DFT results

| crystal | symmetry | method | polycrystalline P-wave velocity VP [km/s] | polycrystalline transverse sound velocity [km/s] | Debye characteristic temperature from elastic data [K] |
|---|---|---|---|---|---|
| CaV3O8 | #11 | r2SCAN+U, from the elastic constants | 6.41 | 3.67 | 510 |